Task: estimate the r2SCAN+D4 result for 1T-ZrS2.
Answer: cell volume (3 atoms) 69.63 Å³

Q: What does r2SCAN+SOC give for BaSr3Ni4Si4 (I4mm)?
A: The cell volume is 587.2 Å³, the number of formula units Z is 2 and the volume per atom is 24.47 Å³.

Task: estimate the HISS result for AuLaO (P4/nmm).
Answer: cell volume 125.2 Å³ and number of formula units Z 2

Q: What does PET-OMAD-S (machine-learned potential) give for ZrTiN2 (R-3m)?
A: The cell volume (hexagonal axes) is 126.5 Å³ and the number of formula units Z is 3.

Task: estimate the MACE-MPA-0 (machine-learned potential) result for CaTi2WO8 (C2/m).
Answer: cell volume (Z = 2) 308.2 Å³

Task: estimate the MS1 result for MgSrSi4 (P6/mmm).
Answer: cell volume 118.6 Å³ and number of formula units Z 1

Q: What does GGA-PBEsol give for Mg4Li4AsP3 (P-43m)?
A: The cell volume is 217.6 Å³, the number of formula units Z is 1 and the volume per atom is 18.13 Å³.

Task: estimate the MACE-MPA-0 (machine-learned potential) result for Cs2OsBr6 (Fm-3m).
Answer: cell volume 1347 Å³, number of atoms in the cell 36 and volume per atom 37.43 Å³

Q: What does r²SCAN give for La3HfBi5 (P63/mcm)?
A: The cell volume is 552.8 Å³ and the number of atoms in the cell is 18.

Q: What does SOGGA give for CaSr2O3 (P-3m1)?
A: The cell volume is 94.28 Å³ and the number of formula units Z is 1.

Task: estimate the r²SCAN result for Al12Ni (I4/mmm).
Answer: cell volume (Z = 2) 397.5 Å³

Task: estimate the r²SCAN result for LaNa2SbS4 (Imma).
Answer: cell volume (Z = 4) 774.7 Å³

Task: estimate the rVV10 result for Zr3SSeTe4 (P3m1).
Answer: cell volume 262.0 Å³ and number of atoms in the cell 9

Q: What does GGA-PBE give for Ti3C2 MXene (P6_3/mmc)?
A: The cell volume (10 atoms) is 123.9 Å³.

Q: What does r2SCAN+rVV10 give for BiY7P5 (Cmcm)?
A: The cell volume is 1280 Å³ and the number of formula units Z is 4.

Task: estimate the GGA-PBEsol result for BaCoGe (P4/nmm).
Answer: cell volume (Z = 2) 154.9 Å³

Task: estimate the GGA-PBEsol result for AgPd2RhMg4 (R-3m).
Answer: cell volume (hexagonal axes, Z = 3) 377.7 Å³ and volume per atom 15.74 Å³

Task: estimate the r2SCAN+rVV10 result for AlMgPO (Cmc2_1).
Answer: cell volume 270.6 Å³ and number of formula units Z 4

Q: What does DFT-LDA give for BAs (P63/mmc)?
A: The cell volume is 70.27 Å³ and the number of formula units Z is 2.

Task: estimate the HSE result for ordered PtS1.75Te0.25 (R3m).
Answer: cell volume (hexagonal axes, 36 atoms) 780.3 Å³

Task: estimate the GGA-PBEsol result for Ga2In2YSb5 (Immm).
Answer: cell volume (Z = 2) 527.6 Å³ and volume per atom 26.38 Å³

Task: estimate the r2SCANh result for Ta4HfBa3O15 (Pc).
Answer: cell volume 642.6 Å³ and number of formula units Z 2

Q: What does r2SCAN+rVV10 give for Tl2Pb2Se3 (C2/m)?
A: The cell volume is 424.9 Å³ and the number of formula units Z is 2.

Q: What does rSCAN give for CuAu-ordered Ga2AsP (P-4m2)?
A: The cell volume is 86.76 Å³, the number of atoms in the cell is 4 and the volume per atom is 21.69 Å³.

Task: estimate the GGA-PBEsol result for PbSn3Te4 (Pm-3m).
Answer: cell volume (Z = 1) 264.1 Å³

Q: What does GGA-PBE give for CaFCl (F-43m)?
A: The cell volume (12 atoms) is 242.1 Å³.

Q: What does r2SCAN+rVV10 give for HgO (P6_3/mcm)?
A: The cell volume (Z = 6) is 235.1 Å³ and the volume per atom is 19.59 Å³.

Task: estimate the HSE result for Cu2PtSc3 (P4/mmm).
Answer: cell volume (6 atoms) 105.0 Å³ and volume per atom 17.51 Å³

Q: What does HSE give for NaBrF2 (P6_3/mmc)?
A: The cell volume is 148.7 Å³ and the number of formula units Z is 2.

Task: estimate the MACE-MPA-0 (machine-learned potential) result for PtTa4Ti5 (P4/mmm).
Answer: cell volume 170.8 Å³ and number of atoms in the cell 10

Task: estimate the GGA-PBE result for TaSi2C3 (P3m1).
Answer: cell volume 70.95 Å³ and number of formula units Z 1

Task: estimate the GGA-PBEsol result for MnRb2Cl4 (I4/mmm).
Answer: cell volume (14 atoms) 393.4 Å³